DFT results

HfNi2B2 (space group I4/mmm) by r²SCAN => L* value 80, colour parameter a* 1, colour coordinate b* 10, colour coordinate C* (CIELAB) 10
Sc10Ge6C (space group P-31m) by r²SCAN => L* value 74, colour parameter a* -1, colour coordinate b* 0.00, colour coordinate C* (CIELAB) 2
Ni3PtAl4 (space group P4/mmm) by r²SCAN => L* value 68, colour parameter a* 2, colour coordinate b* -13, colour coordinate C* (CIELAB) 13
BaEuPBr (space group R3m) by r²SCAN+rVV10 => L* value 54, colour parameter a* 0.00, colour coordinate b* -3, colour coordinate C* (CIELAB) 3
MgPtGa2 (space group Cmcm) by r²SCAN => L* value 81, colour parameter a* 4, colour coordinate b* 8, colour coordinate C* (CIELAB) 9
Ti5Co4Au (space group P4/mmm) by r²SCAN => L* value 73, colour parameter a* 2, colour coordinate b* -6, colour coordinate C* (CIELAB) 6
Mg2Rh4InSn (space group P4/mmm) by r²SCAN => L* value 78, colour parameter a* -2, colour coordinate b* 5, colour coordinate C* (CIELAB) 6
Pd3InAl2 (space group P4/mmm) by r²SCAN => L* value 71, colour parameter a* 16, colour coordinate b* 6, colour coordinate C* (CIELAB) 18